According to r2SCAN, CoSb4SnTi10 (I422, no. 97) has a Ti 3d partial density of states at the Fermi level per eV per Ti atom of 0.99, a Co 3d partial density of states at the Fermi level per eV per Co atom of 0.59, a Sn 5s partial density of states at the Fermi level per eV per Sn atom of 0.009, a Sn 5p partial density of states at the Fermi level per eV per Sn atom of 0.13, a Sb 5s partial density of states at the Fermi level per eV per Sb atom of 0.006 and a Sb 5p partial density of states at the Fermi level per eV per Sb atom of 0.054. According to r2SCAN, CuLaSi (I4_1md, no. 109) has an average interband ε₂ between 800 and 2500 nm of 31. At the MACE-MPA-0 (machine-learned potential) level, MgS2Se2Zn3 (R3m, no. 160) (uniaxial strain ∥ [0001]: -1%) shows a V/N of 22.7 A^3/atom. At the r2SCAN level, Ta2NbIr (Fm-3m) shows a real permittivity ε′ at 633 nm of -8.7 and an imaginary part of the relative permittivity at 633 nm of 46. According to r2SCAN, CaHf2N3 (P63/mmc) has a DOS at EF with SOC of 0.18 per eV per atom and an E_coh with spin-orbit coupling of 6.59 eV atom⁻¹. According to r2SCAN, AgInMnS3 (P1, no. 1) has a V/N of 23.5 A^3/atom. According to r2SCAN, La4RhSn (C2/c, no. 15) has an unscreened intraband plasma energy of 2.14 eV, a minimum unscreened plasma energy over polarizations of 1.44 eV, an energy of the lowest plasmon mode of 11.84 eV, a localised surface plasmon Q factor (−ε1/ε2) for 633 nm light of 0.05, a solar absorptance αs (opaque) of 44 % and a T_vis of a 10 nm film of 25 %. According to Stillinger-Weber (force field), Hg3Se4Zn (I-42m, no. 121) has a V/N of 26.7 A^3/atom. According to MS2, HfGe (Immm) has a DOS near EF (about ±0.2 eV) of 0.836 states/eV per atom and a mean carrier speed at the Fermi energy of 3.845 10⁵ m/s. According to r2SCAN, CoSc4Sn (C2/c, no. 15) has a magnetic moment of 0.00 Bohr magnetons per atom. At the r2SCAN level, V4Zn5(110) surface (I4/mmm, no. 139) (terminated by half a layer of Zn over V2Zn) shows a change in distance of the outermost Zn atoms from the slab midplane on relaxation of -0.08 Å. At the PBEsol level, chalcopyrite CdSiAs2 (I-42d) (on the r2SCAN structure) (remark: on the structure from r²SCAN) shows an electronic dielectric constant of 14.0. When it is measured, the electronic permittivity is 11.6 (in the basal plane). According to r2SCAN, Fe6GaGe (P4/mmm, no. 123) has an electric field gradient (EFG) Vzz at gallium nuclei of 0.07 ×10²¹ V/m², an asymmetry parameter η of the Ga EFG tensor of 0.00, a Ga quadrupolar coupling constant CQ (absolute value) of 0.281 MHz, a maximum gallium nuclear quadrupole resonance (NQR) frequency of 0.140 MHz, an electric field gradient (EFG) Vzz at germanium nuclei of 0.12 ×10²¹ V/m² and an asymmetry parameter η of the Ge EFG tensor of 0.00. According to r2SCAN, CsK2NbO4 (I-42m, no. 121) has a formation energy relative to the convex hull of 2 meV atom⁻¹, a cohesive energy of 4.91 eV atom⁻¹ and a D_calc of 3.55 g/cc. According to r2SCAN, Ba2CrMn3P4 (P4_2/mcm, no. 132) (remark: the magnetic order is undecided) has a magnetic moment of 0.00 Bohr magnetons per atom. According to r2SCAN+U, CuGe2O6Zn (C2/c, no. 15) has a number of electrons in occupied 3d states per Cu atom of 9.2, a normalized first moment of the occupied Cu 3d projected density of states about the VBM of -3.27 eV, a number of electrons in occupied 3d states per Zn atom of 9.9, a normalized first moment of the occupied Zn 3d projected density of states about the VBM of -4.37 eV, a number of electrons in occupied 4s states per Ge atom of 0.5 and a normalized first moment of the occupied Ge 4s projected density of states about the VBM of -7.90 eV. At the r2SCAN level, Mg2Ni3Al9 (C2/c) shows a single-crystal elastic constant C44 of 52.2 GPa, a single-crystal elastic constant C55 of 62.0 GPa, a single-crystal elastic constant C66 of 49.8 GPa, a single-crystal elastic constant C15 of 14.7 GPa, a single-crystal elastic constant C25 of -11.2 GPa and a single-crystal elastic constant C35 of 1.9 GPa. According to HSE06 with spin–orbit coupling, free holes in Ga2Te3 (Imm2, no. 44) has a (S²σ/τ)_max at T = 300 K of 11 ×10¹⁰ W/(m K² s), a (S²σ/τ)_max at T = 600 K of 21 ×10¹⁰ W/(m K² s) and a (S²σ/τ)_max at T = 900 K of 30 ×10¹⁰ W/(m K² s). According to r2SCAN, Ir3Ni (Imm2, no. 44) has a site-projected magnetic moment of Ni of 1.02 Bohr magnetons. According to r2SCAN, a neutral Xe interstitial defect (Xe_i) in F6PdZn2 (P-31m, no. 162) (supercell of 27 atoms) (remark: doubtful: a missing or small moment may come from starting with too little spin, or none) has a DOS near EF (about ±0.4 eV) of 0.146 states/eV per atom. According to r2SCAN, a Se atom occupying a S lattice site paired with a Cl atom occupying a S lattice site (SeS–ClS) in molybdenite (MoS2) (P6_3/mmc, no. 194) (remark: Cl_S–Se_S(0) has its parts in two layers) has an association energy for (Cl_S–Se_S)^{0} formed from Cl_S^{0} + Se_S^{0} (> 0 is attractive) of -0.02 eV. According to r2SCAN, Hf4SnV (C2/c, no. 15) has a DOS at EF with SOC of 1.01 per eV per atom. At the r2SCAN+SOC level, CeIn5Re (P4/mmm, no. 123) shows a DOS near EF (about ±0.2 eV) of 0.575 states/eV per atom, a highest spin magnetic moment among all atomic sites of 0.890 Bohr magnetons and a maximum absolute m_orb over all atomic sites of 0.190 Bohr magnetons. At the derived from HSE06, and from the study of self-trapping (r2SCAN+rVV10, with the carrier's self-interaction removed), with any spin-orbit correction level, CuN12Na11O12Si12 (P1, no. 1) shows a calculated band gap (including any spin-orbit correction) minus the self-trapped hole level depth of 1.92 eV. According to r2SCAN with spin–orbit coupling, Al2GaTe3 (C2/m, no. 12) has a ratio of electrical conductivity to relaxation time along the highest-conductivity axis at 900 K without doping of 0.00076 ×10¹⁸ per Ω m s, a relaxation-time-normalized conductivity at 900 K (undoped, second-highest principal value) of 0.00058 ×10¹⁸ per Ω m s and an undoped electrical conductivity over relaxation time along the third principal axis at 900 K of 0.00046 ×10¹⁸ per Ω m s. According to PBEsol with spin–orbit coupling, Al5Au2Sr (Immm, no. 71) has a phonon energy at which the cumulative resistivity at 77 K reaches 50% of its total of 10 meV. At the r2SCAN+D3(BJ) level, S6Sn3Te2Zr (P3m1, no. 156) shows a ΔHf of -0.72 eV atom⁻¹. According to r2SCAN+rVV10, As4GeSi2Sn (C2/m, no. 12) has a K0 of 35 GPa. At the r2SCAN+U+rVV10 shifted to the HSE06 gap level, Cl11Mo3N2 (Pca2_1, no. 29) shows an a-axis refractive index at 589 nm of 2.55, an index of refraction along b at a wavelength of 589 nm of 2.62 and a n (E ∥ c, λ = 589 nm) of 2.62. According to r2SCAN, FeSi2 (Cmce, no. 64) has a slope of the VB edge energy vs. temperature at T = 300 K in a fixed cell of 0.12 meV/K, a ZPR_v at fixed lattice constants of 40 meV and a VBM renormalization at 300 K without thermal expansion of 59 meV. At the r2SCAN level, Ba2In6Pd3 (P-62m, no. 189) shows a Pd quadrupolar coupling constant CQ (absolute value) of 108 MHz and a maximum palladium nuclear quadrupole resonance (NQR) frequency of 32.5 MHz. According to r2SCAN, CoFeP2 (Pmc2_1, no. 26) has a DOS at the Fermi level of 0.17 per eV per atom.